Ta30Ir7Cu3 (Pmmm), compare: mixture by LDA against the same mixture relaxed again → E(compound) − E(competing-phase mixture) in DFT-LDA 27 meV atom⁻¹